Task: estimate the MACE-MPA-0 (machine-learned potential) result for NiAgPb4 [P4/mmm, tetragonal].
Answer: lowest zone-center optical phonon frequency (negative if imaginary) 19.42 cm⁻¹

Task: estimate the DFT-PBEsol result for Ca2Rh3Li [R-3m, rhombohedral].
Answer: lowest zone-center optical phonon frequency (negative if imaginary) 90.30 cm⁻¹

Q: What does DFT-r2SCAN give for MnRuAs4 [P2/m] (remark: doubtful)?
A: The lowest zone-center optical phonon frequency (negative if imaginary) is 118.5 cm⁻¹.

Task: estimate the DFT-r2SCAN result for Hg4ZnSeTe4 [Cm, monoclinic].
Answer: lowest zone-center optical phonon frequency (negative if imaginary) 17.93 cm⁻¹

Task: estimate the DFT-PBEsol result for Na3In3SeS5 [P31m] (at 1 GPa).
Answer: lowest zone-center optical phonon frequency (negative if imaginary) 82.06 cm⁻¹

Task: estimate the DFT-HSE06 result for La2Pd2SiAs [P-6m2] (at 2 GPa).
Answer: lowest zone-center optical phonon frequency (negative if imaginary) 49.70 cm⁻¹

Task: estimate the rVV10 result for Ti2SnS5Te [P1, triclinic].
Answer: lowest zone-center optical phonon frequency (negative if imaginary) 48.83 cm⁻¹

Task: estimate the DFT-r2SCAN result for FeAlF5 [Immm, orthorhombic].
Answer: lowest zone-center optical phonon frequency (negative if imaginary) 26.83 cm⁻¹